Ti₄Pd₂In₅ [P2/m] | DFT (r2SCAN) | mean atoms-in-molecules (AIM) charge on Ti: 1.20 e | mean atoms-in-molecules (AIM) charge on Pd: -1.29 e | mean atoms-in-molecules (AIM) charge on In: -0.45 e
Mg₄RhGa [C2/c] | DFT (r2SCAN) | mean atoms-in-molecules (AIM) charge on Mg: 1.42 e | mean atoms-in-molecules (AIM) charge on Rh: -3.00 e | mean atoms-in-molecules (AIM) charge on Ga: -2.67 e
ZrNiP₂ [P4/nmm] | DFT (r2SCAN) | mean atoms-in-molecules (AIM) charge on Zr: 1.73 e | mean atoms-in-molecules (AIM) charge on Ni: 0.01 e | mean atoms-in-molecules (AIM) charge on P: -0.87 e
Tl₄SnSe₃ [I4/mcm] | r2SCAN+rVV10 | mean atoms-in-molecules (AIM) charge on Tl: 0.46 e | mean atoms-in-molecules (AIM) charge on Sn: 0.84 e | mean atoms-in-molecules (AIM) charge on Se: -0.89 e
Au4In [P21/c] | DFT (r2SCAN) | mean atoms-in-molecules (AIM) charge on Au: -0.21 e | mean atoms-in-molecules (AIM) charge on In: 0.85 e
NbCoGe [F4̄3m] | DFT (r2SCAN) | mean atoms-in-molecules (AIM) charge on Nb: 1.28 e | mean atoms-in-molecules (AIM) charge on Co: -0.83 e | mean atoms-in-molecules (AIM) charge on Ge: -0.45 e
Hf6CrGa2 [P-62m] | DFT (r2SCAN) | mean atoms-in-molecules (AIM) charge on Hf: 0.83 e | mean atoms-in-molecules (AIM) charge on Cr: -1.70 e | mean atoms-in-molecules (AIM) charge on Ga: -1.65 e
Sr₂YFeO₅ [Cmc2₁] | r2SCAN+U | mean atoms-in-molecules (AIM) charge on Sr: 1.58 e | mean atoms-in-molecules (AIM) charge on Y: 2.16 e | mean atoms-in-molecules (AIM) charge on Fe: 1.76 e | mean atoms-in-molecules (AIM) charge on O: -1.42 e
BiCu₂Te₂ [P6₃/mmc] | r2SCAN+rVV10 | mean atoms-in-molecules (AIM) charge on Bi: 0.53 e | mean atoms-in-molecules (AIM) charge on Cu: 0.05 e | mean atoms-in-molecules (AIM) charge on Te: -0.31 e
GaOF [Pmmn] | r2SCAN+rVV10 | mean atoms-in-molecules (AIM) charge on Ga: 2.08 e | mean atoms-in-molecules (AIM) charge on O: -1.33 e | mean atoms-in-molecules (AIM) charge on F: -0.75 e
CaLa₂Zn₂ [Cmcm] | DFT (r2SCAN) | mean atoms-in-molecules (AIM) charge on Ca: 1.28 e | mean atoms-in-molecules (AIM) charge on La: 0.62 e | mean atoms-in-molecules (AIM) charge on Zn: -1.26 e
Y2Sc2Sn2O [I4/mmm] | DFT (r2SCAN) | mean atoms-in-molecules (AIM) charge on Y: 1.58 e | mean atoms-in-molecules (AIM) charge on Sc: 1.48 e | mean atoms-in-molecules (AIM) charge on Sn: -2.30 e | mean atoms-in-molecules (AIM) charge on O: -1.52 e
Y₄Fe₃C₅ [C2/m] | DFT (r2SCAN) | mean atoms-in-molecules (AIM) charge on Y: 1.73 e | mean atoms-in-molecules (AIM) charge on Fe: -0.15 e | mean atoms-in-molecules (AIM) charge on C: -1.30 e
CaHf(SO₄)₃ [R3c] | DFT (r2SCAN) | mean atoms-in-molecules (AIM) charge on Ca: 1.71 e | mean atoms-in-molecules (AIM) charge on Hf: 2.86 e | mean atoms-in-molecules (AIM) charge on S: 4.15 e | mean atoms-in-molecules (AIM) charge on O: -1.42 e
Ba₄MgSi₂N₆ [Fddd] | DFT (r2SCAN) | mean atoms-in-molecules (AIM) charge on Ba: 1.41 e | mean atoms-in-molecules (AIM) charge on Mg: 1.66 e | mean atoms-in-molecules (AIM) charge on Si: 3.07 e | mean atoms-in-molecules (AIM) charge on N: -2.24 e
Ti2NbPd8 [C2/m] | DFT (r2SCAN) | mean atoms-in-molecules (AIM) charge on Ti: 1.55 e | mean atoms-in-molecules (AIM) charge on Nb: 1.49 e | mean atoms-in-molecules (AIM) charge on Pd: -0.57 e